Fe2 Pd8 Pt1 [Immm] was studied in DFT (r2SCAN), where its site moments (Fe) equals 3.55 μB and its site moments (Pt) equals 0.29 μB.
Cu4 Mo1 Pt5 [P4/mmm] (-1% biaxial strain parallel to (001)) was studied in SevenNet-0 (machine-learned potential), where its energy relative to the unstrained cell equals 2.375 meV/atom and its mean in-plane stress, positive in tension equals -2.728 GPa.
Within optB88-vdW, In2CdF4 [I4/mmm] (+3.6% biaxial strain in the (001) plane) is found to have a lowest optical phonon at the zone centre (negative if imaginary) of 48.94 cm⁻¹.
Within DFT (r2SCAN), Pd2 Sc1 Sn2 Ta1 [Pmn21] is found to have an elastic constant (C11) of 214 GPa, an elastic constant (C12) of 77.3 GPa, an elastic constant (C13) of 98.7 GPa, an elastic constant (C22) of 211 GPa, an elastic constant (C23) of 98.0 GPa and an elastic constant (C33) of 191 GPa.
Al4 As3 In2 N3 [P3m1] was studied in PET-OMat-S (machine-learned potential), where its formation energy equals -0.28 eV per atom.
Ca3 O6 Rh1 [Fm-3m] was studied in MN15-L, where its density of states within about 0.2 eV of the Fermi level equals 0.728 states/eV per atom.
Within r2SCAN+rVV10, C16H28N2O2Zn [C2] is found to have a formation energy of -0.24 eV per atom.
Within hybrid DFT (HSE06), Na2 Pb1 Pu1 Te4 [P2/m] (remark: HSE06 closes the semilocal gap, though in our runs on magnetic salts it nearly always widened so narrow a gap, so its electrons may have settled in another state) is found to have a calculated band gap of 0.00 eV.